DFT results

- cubic double perovskite OsHoBa₂O₆: r2SCAN shifted to the HSE06 gap α_dir(589 nm) 0.00 per μm, theoretical maximum power conversion efficiency of a 0.5 μm thick solar cell from direct absorption 6.2 %
- cubic HfCs₂At₆ (space group Fm3̄m): r2SCAN shifted to the HSE06 gap with spin–orbit coupling α_dir(589 nm) 5.3 per μm, theoretical maximum power conversion efficiency of a 0.5 μm thick solar cell from direct absorption 23.7 %
- C12H6KN4O2S (space group P21/m): r2SCAN+rVV10 shifted to the HSE06 gap α_dir(589 nm) 0.00 per μm
- cubic OsNbSb (space group F4̄3m): r2SCAN shifted to the HSE06 gap α_dir(589 nm) 0.00 per μm, theoretical maximum power conversion efficiency of a 0.5 μm thick solar cell from direct absorption 5.4 %
- cubic Mg₃SbN (space group Pm3̄m): r2SCAN shifted to the HSE06 gap α_dir(589 nm) 7.1 per μm, theoretical maximum power conversion efficiency of a 0.5 μm thick solar cell from direct absorption 26.6 %
- cubic PtFr₂I₆ (space group Fm3̄m): r2SCAN+rVV10 shifted to the HSE06 gap α_dir(589 nm) 9.7 per μm, theoretical maximum power conversion efficiency of a 0.5 μm thick solar cell from direct absorption 15.4 %
- LiZrPdGa (space group F-43m): r2SCAN shifted to the HSE06 gap α_dir(589 nm) 65 per μm, theoretical maximum power conversion efficiency of a 0.5 μm thick solar cell from direct absorption 18.2 %
- cubic ordered Mg₀.₂₅Cd₀.₇₅Se (space group P4̄3m): r2SCAN+rVV10 shifted to the HSE06 gap α_dir(589 nm) 2.0 per μm, theoretical maximum power conversion efficiency of a 0.5 μm thick solar cell from direct absorption 21.0 %
- cubic AuSrBaSb (space group F4̄3m): r2SCAN+rVV10 shifted to the HSE06 gap α_dir(589 nm) 40 per μm, theoretical maximum power conversion efficiency of a 0.5 μm thick solar cell from direct absorption 19.6 %
- cubic BiRhTi (space group F4̄3m): r2SCAN shifted to the HSE06 gap α_dir(589 nm) 11 per μm, theoretical maximum power conversion efficiency of a 0.5 μm thick solar cell from direct absorption 11.7 %
- MnTa4Se8 (space group F-43m): r2SCAN shifted to the HSE06 gap α_dir(589 nm) 18 per μm, theoretical maximum power conversion efficiency of a 0.5 μm thick solar cell from direct absorption 24.2 %
- cubic AmAgFr₂Cl₆ (space group Fm3̄m): r2SCAN+rVV10 shifted to the HSE06 gap α_dir(589 nm) 0.00 per μm, theoretical maximum power conversion efficiency of a 0.5 μm thick solar cell from direct absorption 9.4 %